Compound, Space group, Theory, Mn spin moment magnitude (with SOC) [Bohr magnetons]
monoclinic NaTlMnBr₄, P2₁/m, r²SCAN+U+rVV10, 4.39